rhombohedral Cu2 Ni1 Sn4 in R3̄m
functional: DFT (PBEsol)
ΔEf: -0.10 eV atom⁻¹

Zr2TaRh3 in Immm
functional: DFT (r2SCAN)
bulk elastic modulus: 193 GPa

tetragonal Al6 Ca4 Cr1 O16 in I4̄
functional: DFT (r2SCAN)
remark: signs depend on the cell's orientation
r41 Pockels coefficient: 1.03 pm/V
r63 Pockels coefficient: 0.64 pm/V
r51 Pockels coefficient: -0.41 pm/V
r13 Pockels coefficient: -0.37 pm/V

tetragonal Ca2 Pd1 Si2 in P4/mbm
functional: DFT (r2SCAN)
Ca-3d N(EF) per eV per Ca atom: 0.22
Pd-4d N(EF) per eV per Pd atom: 0.17
Si-3p N(EF) per eV per Si atom: 0.18

tetragonal Cr1 Hf2 Pt9 in P4/mmm
functional: DFT (r2SCAN)
unscreened plasma frequency: 3.38 eV
rms Fermi velocity ⟨v_F²⟩^(1/2): 3.24 ×10⁵ m/s
interconnect figure of merit ρλ: 16.5 ×10⁻¹⁶ Ω m²
ωp,min: 2.96 eV
maximum plasma frequency: 3.57 eV
ρλ along the most favorable axis: 14.4 ×10⁻¹⁶ Ω m²

triclinic copper(II) hexafluoroarsenate (Cu(AsF₆)₂) in P1̄
functional: r2SCAN+rVV10
constant-volume specific heat capacity at 298 K: 0.654 J/g·K

tetragonal Au3 Ge4 La2 Zn1 in P4̄m2
functional: DFT (r2SCAN)
La-5d N(EF) per eV per La atom: 0.38
La-4f N(EF) per eV per La atom: 0.097
Au-5d N(EF) per eV per Au atom: 0.10
Zn-3d N(EF) per eV per Zn atom: 0.010
Ge-4s N(EF) per eV per Ge atom: 0.036
Ge-4p N(EF) per eV per Ge atom: 0.29

triclinic NaBrO₂·3H₂O in P1̄, p-type carriers
functional: r2SCAN+SOC
remark: The holes are so heavy that they may hop rather than move in bands, which the calculation assumes
maximum power factor divided by relaxation time at room temperature: 5.5 ×10¹⁰ W/(m K² s)
maximum power factor divided by relaxation time at 600 K: 5.6 ×10¹⁰ W/(m K² s)
maximum power factor divided by relaxation time at 900 K: 5.5 ×10¹⁰ W/(m K² s)